Within DFT (r2SCAN), Rh2IrS8 (P-1, #2) is found to have a density of 5.917 g/cm³, a mean distance to the nearest neighbour of 2.185 Å, a lattice constant a of 5.676 Å, a lattice constant b of 5.688 Å, a lattice constant c of 5.690 Å and a mean distance from Ir to its 6 nearest neighbours of 2.383 Å.